DFT results

r2SCAN meta-GGA gives RbKAgF₆ (Cm, no. 8) a nearest-neighbour Ag–F distance of 1.92 angstrom, a nearest-neighbour Rb–F distance of 2.82 angstrom and a nearest-neighbour K–F distance of 2.83 angstrom.
r2SCAN meta-GGA predicts that Na₅Bi(P₂O₇)₂ (P1̄, no. 2) has a nearest-neighbour P–O distance of 1.50 angstrom, a nearest-neighbour Bi–O distance of 2.20 angstrom and a nearest-neighbour Na–O distance of 2.28 angstrom.
r2SCAN meta-GGA predicts that Ti8PdSn2 (C2/m) has a nearest-neighbour Ti–Pd distance of 2.61 angstrom, a minimum Ti–Ti interatomic distance of 2.69 angstrom and a nearest-neighbour Ti–Sn distance of 2.85 angstrom.
r2SCAN meta-GGA gives CaAg₃Pd₄O₁₂ (Im3̄, no. 204) a nearest-neighbour Pd–O distance of 2.03 angstrom, a nearest-neighbour Ag–O distance of 2.04 angstrom and a nearest-neighbour Ca–O distance of 2.64 angstrom.